Calculated properties

Ni<sub>7</sub>PdGe<sub>8</sub> (space group P-1) by r²SCAN, harmonic → r²SCAN maximum phonon frequency ω<sub>max</sub> 281 cm⁻¹, ω<sub>min</sub> at cell-doubling q-points (r2SCAN, negative if imaginary) 54 cm⁻¹, top-to-bottom frequency ratio of the lowest-lying gap in the r2SCAN phonon spectrum (set to 1 in the absence of a gap) 1.00
BaTaRuAs<sub>2</sub> (space group I-4m2) by r2SCAN → mean net atomic charge of Ba from Bader analysis 1.32 e, mean net atomic charge of Ta from Bader analysis 1.36 e, mean net atomic charge of Ru from Bader analysis -0.49 e, mean net atomic charge of As from Bader analysis -1.10 e
NaRhF4 (space group P21/c) by HSE06 → theoretical minimum direct band gap 3.17 eV, theoretical electronic band gap E<sub>g</sub> with SOC included 3.11 eV
Ti4FeCo3 (space group P4/mmm) by r2SCAN → absorption cross section per unit volume of a small sphere in water from 400 to 700 nm 8.4 μm²/μm³, absorption cross section per unit volume of a small sphere in water from 700 to 1350 nm 5.1 μm²/μm³
KOs2O6 (space group Fd-3m) by r2SCAN → size of the spin moment per osmium atom with spin-orbit interaction included 0.59 μ_B
CsZnGaF6 (space group Imma) by r2SCAN → Ga 4p electron count per atom (filled states) 0.6, band center ε_4p − E<sub>VBM</sub> of occupied Ga states -4.66 eV, F 2p electron count per atom (filled states) 5.7, band center ε_2p − E<sub>VBM</sub> of occupied F states -3.00 eV
Er<sub>7</sub>FeI<sub>12</sub> (space group R-3) by r²SCAN+rVV10 → net magnetic moment excluding 4f moments 1 μB per formula unit, non-4f contribution to the magnetisation 0.017 T
(110)-oriented WSi<sub>2</sub> contact on (001)-oriented silicon, with aluminum substituted for silicon at the interface, sheet concentration of 1.12×10¹⁴ atoms/cm² by r2SCAN (remark: an idealized interface; this method failed its lab check) → energy change on moving the impurity from the main interface site to a substitutional site in the silicon interior 1.41 eV, E(Si site, 7th Si atomic layer) − E(main interface site) 1.35 eV, energy at the substitutional site in the third Si atomic layer relative to the main interface site 0.89 eV, energy difference ΔE for Si-site substitution in the first Si atomic layer, measured from the main interface site 0.36 eV, energy difference ΔE (Si site in the 2nd WSi<sub>2</sub> atomic plane minus main interfacial site) 0.00 eV, E(Si site, bulk WSi<sub>2</sub>) − E(main interface site) 0.38 eV
Ti<sub>3</sub>TeO<sub>8</sub> (space group P1) by r2SCAN (remark: signs depend on the cell's orientation) → e<sub>21</sub> 0.14 C/m², e<sub>22</sub> 0.14 C/m², e<sub>23</sub> 0.08 C/m², e<sub>24</sub> -0.04 C/m², e<sub>25</sub> 0.11 C/m², e<sub>26</sub> 0.00 C/m²
TiAs2O7 (space group C2/c), interstitial H by r²SCAN with HSE06 band edges → zero-phonon transition energy for hole capture by the q = 0 defect 3.80 eV, Franck-Condon shift d<sub>FC</sub> for capture of a hole by a center of charge 0 0.80 eV, mean phonon energy ħω for hole capture at q = 0 91 meV, lower limit of the Huang-Rhys parameter for hole capture at q = 0 8.8, classical barrier height E<sub>b</sub> for nonradiative h⁺ capture at q = 0 2.81 eV, luminescence peak if a centre of charge 0 captures a hole radiatively 3.00 eV
Sc2GaAlN4 (space group P3m1) by r2SCAN → formation enthalpy -1.45 eV atom⁻¹
AlGaAs<sub>2</sub> (100) [zincblende (110)]/Cu<sub>2</sub>ZnSiTe<sub>4</sub> (001) interface by r²SCAN+rVV10 with HSE06 band edges → valence band offset ΔE<sub>v</sub> (positive if lower in Cu<sub>2</sub>ZnSiTe<sub>4</sub>) -0.76 eV, conduction band offset ΔE<sub>c</sub> (positive if lower in Cu<sub>2</sub>ZnSiTe<sub>4</sub>) 0.12 eV